crystal & symmetry & functional & result \\
\hline
CdGa4As4S & R3m & DFT-r2SCAN & volume of the unit cell (hexagonal axes, Z = 3) 696.3 Å³ \\
CdSbAlS4 & I-4 & DFT-PBE & volume of the unit cell (Z = 2) 362.1 Å³ \\
LiLa & P4/mmm & DFT-PBE & volume of the unit cell (Z = 1) 58.77 Å³ \\
ScPS$_{2}$Se$_{2}$ & C2 & PET-OMat-S+D3(BJ) (machine-learned potential) & volume of the unit cell 281.8 Å³; number of formula units Z 2; volume per atom 23.48 Å³ \\
Bi$_{3}$SnAlMn$_{4}$ & Cm & DFT-r2SCAN & volume of the unit cell 409.0 Å³; number of atoms in the cell 18 \\
MnAg$_{3}$TlSe$_{4}$ & P$\bar{4}$3m & r2SCAN+rVV10 & volume of the unit cell 243.3 Å³; number of formula units Z 1 \\
ZnCd$_{2}$SSe$_{2}$ & P3m1 & DFT-HSE06 & volume of the unit cell (Z = 1) 154.9 Å³ \\
Ga$_{2}$Tl$_{2}$S$_{3}$Se & R3m & r2SCAN+D3(BJ) & volume of the unit cell (hexagonal axes) 606.7 Å³; number of formula units Z 3; volume per atom 25.28 Å³ \\
Cs3ZnICl4 & I4/mcm & r2SCAN+rVV10 & volume of the unit cell (36 atoms) 1320 Å³; volume per atom 36.67 Å³ \\
MgHf & P4/nmm & AM05 & volume of the unit cell (4 atoms) 87.92 Å³ \\
Sn$_{2}$Cu$_{9}$Sc & R$\bar{3}$m & DFT-r2SCAN & volume of the unit cell (hexagonal axes) 512.3 Å³; number of formula units Z 3; volume per atom 14.23 Å³ \\
Pt$_{2}$Te$_{3}$ & Pmmn & optB86b-vdW & volume of the unit cell (Z = 2) 284.4 Å³; volume per atom 28.44 Å³ \\
SnHfO$_{4}$ & Pnc2 & DFT-r2SCAN & volume of the unit cell 144.8 Å³; number of atoms in the cell 12 \\
PtRhYSi & Cmcm & DFT-r2SCAN & volume of the unit cell 287.5 Å³; number of formula units Z 4 \\
Li$_{4}$SiCPN$_{3}$ & Amm2 & DFT-PBEsol & volume of the unit cell (20 atoms) 323.9 Å³ \\
InZnSc & F$\bar{4}$3m & DFT-PBEsol & volume of the unit cell (Z = 4) 248.6 Å³ \\